First-principles data

Within r2SCAN+D3, monoclinic B3 K1 O9 Zn4 in No. 13 is found to have a conventional cell volume of 420.9 Å³ and a number of formula units Z of 2.
triclinic Na₂(HSO₄)₂·H₂O in No. 1 was studied in r2SCAN+rVV10, where its unit cell volume (17 atoms) equals 187.0 Å³.
tetragonal Ba2 O6 Sn1 Ti1 in No. 99 was studied in SevenNet-0 (machine-learned potential), where its unit cell volume (Z = 1) equals 140.7 Å³ and its volume per atom equals 14.07 Å³.
MoRh3Pt12 in P4/mmm was studied in r2SCAN meta-GGA, where its cell volume (16 atoms) equals 240.2 Å³ and its volume per atom equals 15.01 Å³.
MgSn3PbSe5 in Cm was studied in r2SCAN meta-GGA, where its conventional cell volume equals 534.9 Å³, its number of formula units Z equals 2 and its volume per atom equals 26.74 Å³.
Within r2SCAN meta-GGA, Ba(NH2)2 in I4mm is found to have a unit cell volume (Z = 2) of 161.0 Å³.
C15 ErPt₂ was studied in vdW-DF2, where its cell volume V equals 489.1 Å³ and its number of atoms in the cell equals 24.
wurtzite ZnSe was studied in r2SCAN meta-GGA, where its cell volume (Z = 2) equals 91.04 Å³.
trigonal S1 Se1 Si1 in No. 156 was studied in PET-MAD-S 1.6+D3(BJ) (machine-learned potential), where its unit cell volume (Z = 1) equals 58.80 Å³ and its volume per atom equals 19.60 Å³.
monoclinic Bi1 Se4 Te1 in No. 10 was studied in rVV10, where its unit cell volume (Z = 1) equals 172.7 Å³.
Within r2SCAN meta-GGA, CsCl4 in Pm-3m is found to have a unit cell volume (Z = 1) of 142.7 Å³.
cubic Sb1 Ti1 in No. 198 was studied in DFT (PBEsol), where its cell volume equals 152.4 Å³, its number of formula units Z equals 4 and its volume per atom equals 19.05 Å³.